First-principles data

Calculations on B2BaGeO6 [R-3] (600 K) with r²SCAN yield a frequency below which heat is carried in 100 nm grains (50%) of 79 cm-1 and a frequency below which heat is carried in 100 nm grains (90%) of 315 cm-1.
Calculations on As4MgSn2Zn [I-4] (600 K) with r²SCAN+rVV10 yield a frequency below which heat is carried in 100 nm grains (50%) of 48 cm-1 and a frequency below which heat is carried in 100 nm grains (90%) of 113 cm-1.
Calculations on Ca2SeS [P4/mmm] (at 300 K) with r²SCAN yield a frequency below which heat is carried in 100 nm grains (50%) of 107 cm-1 and a frequency below which heat is carried in 100 nm grains (90%) of 188 cm-1.
With r²SCAN+U, we obtain for BiNiO3 [P-1] (at 600 K) a frequency below which heat is carried in 100 nm grains (50%) of 50 cm-1 and a frequency below which heat is carried in 100 nm grains (90%) of 229 cm-1.
Calculations on CoNi7Si8 [P-1] (300 K) with r²SCAN yield a frequency below which heat is carried in 100 nm grains (50%) of 98 cm-1 and a frequency below which heat is carried in 100 nm grains (90%) of 174 cm-1.
With r²SCAN+rVV10, we obtain for Ca2IP [R-3m] (600 K) a frequency below which heat is carried in 100 nm grains (50%) of 72 cm-1 and a frequency below which heat is carried in 100 nm grains (90%) of 241 cm-1.
With r²SCAN, we obtain for Gd3La13O24 [C2] (600 K) a frequency below which heat is carried in 100 nm grains (50%) of 51 cm-1 and a frequency below which heat is carried in 100 nm grains (90%) of 114 cm-1.
Calculations on YCrSeO6 [P-31c] (at 600 K) with r²SCAN+U yield a frequency below which heat is carried in 100 nm grains (50%) of 107 cm-1 and a frequency below which heat is carried in 100 nm grains (90%) of 354 cm-1.
Calculations on FePS [Pmn2_1] (300 K) with r²SCAN yield a frequency below which heat is carried in 100 nm grains (50%) of 184 cm-1 and a frequency below which heat is carried in 100 nm grains (90%) of 299 cm-1.
With r²SCAN+U, we obtain for buetschliite-type K2MnO6Se2 (300 K) a frequency below which heat is carried in 100 nm grains (50%) of 76 cm-1 and a frequency below which heat is carried in 100 nm grains (90%) of 235 cm-1.
With r²SCAN+rVV10, we obtain for CuS3Sb [R-3] (600 K) a frequency below which heat is carried in 100 nm grains (50%) of 56 cm-1 and a frequency below which heat is carried in 100 nm grains (90%) of 123 cm-1.
Calculations on Au3Er3Sb4 [I-43d] (300 K) with r²SCAN yield a frequency below which heat is carried in 100 nm grains (50%) of 31 cm-1 and a frequency below which heat is carried in 100 nm grains (90%) of 89 cm-1.